β-gallium monoselenide, n-type carriers / PBEsol on HSE06 bands (remark: Along at least one direction, the mobility isn't converged; The power factor isn't converged with the carriers' mesh of wavevectors) / effective density of states (300 K) 0.53 ×10¹⁹ per cm³ / modelled thermopower at 300 K for a carrier density of 1 × 10¹⁸ cm⁻³ -330 μV K⁻¹ / modeled maximum power factor at 300 K 10 μW/(cm K²) / ε_inf 6.60 / total dielectric constant (electronic + ionic) 8.7 / highest phonon energy ħω_max 38 meV